DFT-PBEsol predicts that Co$_{3}$Fe (Pm-3m) (remark: doubtful) has a volume per atom of 10.6 Å3/atom.
DFT-HSE06 predicts that Ga on Mg's site next to interstitial H in MgO (Fm-3m) has a total magnetisation (charge state +2) of 0 μ_B, a total magnetisation (charge state 0) of 0 μ_B and a total magnetisation (charge state -2) of 0 μ_B.
PET-MAD-S 1.6 (machine-learned potential) predicts that CdPb$_{4}$Se$_{5}$ (R-3m) has a Voigt–Reuss–Hill shear modulus of 19.77 GPa, a polycrystalline Young's modulus (Hill) of 52.51 GPa, a single-crystal elastic constant C11 of 72.69 GPa, a single-crystal elastic constant C12 of 39.67 GPa, a single-crystal elastic constant C13 of 39.99 GPa and a single-crystal elastic constant C33 of 72.98 GPa.
DFT-r2SCAN gives BEuN$_{2}$ (10-11) (R-3c) (half a layer of N termination above BN, Eu, BEuN2, Eu, BN, 2 N and BN) a surface energy γ of 1.23 J m⁻².
DFT-HSE06 predicts that FeLa$_{2}$LiO$_{6}$ (R-3) has an elastic modulus E at the HSE06 level of 169 GPa, a rigidity modulus of 66 GPa, a B of 126.7 GPa and a minimum single-crystal shear modulus G$_{min}$ of 48.3 GPa.
DFT-r2SCAN gives GaHPRb (P6$_{3}$mc) (using the RbAlPH cell parameters) a lowest zone-centre optic mode frequency (negative when imaginary) of 58.23 cm^-1, an ε$_{∞}$ (isotropic average) of 5.812, a n$_{avg}$ (long-wavelength limit, mean over directions) of 2.411 and an extraordinary minus ordinary refractive index of -0.496.
BEEF-vdW gives In3Ga2As4Sb (R3m) a calculated band gap E$_{g}$ of 0.00 eV.
DFT-r2SCAN predicts that C$_{2}$NSe$_{3}$Zr$_{6}$ (C2/m) has an average QTAIM charge of Zr of 1.73 e, an average QTAIM charge of C of -2.25 e, an average QTAIM charge of N of -1.97 e and an average QTAIM charge of Se of -1.30 e.
DFT-r2SCAN predicts that Ag$_{2}$KS$_{3}$Sb (P-1) has an incompressibility of 27 GPa.
DFT-r2SCAN gives the (100) surface of ZnSn2O5 (Cmcm) (ending in ZnSn2O5 over ZnSn2O5) an outward displacement of the outermost Sn atoms relative to the slab centre of -0.06 Å and an outward displacement of the outermost Zn atoms relative to the slab centre of -0.16 Å.
DFT-PBEsol predicts that HfLa$_{2}$Y (Pmmm) has an enthalpy of formation of 0.16 eV per atom.
r²SCAN+U predicts that MnO$_{10}$P$_{2}$V$_{2}$ (P2$_{1}$/c) has an enthalpy of formation of -2.49 eV per atom.